DFT results

Task: estimate the r²SCAN result for Sc11TiO16 (#139).
Answer: V/N 11.3 Å³/atom

Q: What does r2SCAN shifted to the HSE06 gap give for RbBiCu2F8 (#97)?
A: The zero-frequency electronic refractive index is 1.58, the electronic part of the relative permittivity (εel) is 2.51, the RI at 589 nm is 1.60, the long-wavelength refractive-index anisotropy is 0.027, the Δn at 589 nm is 0.032 and the Abbe value is 46.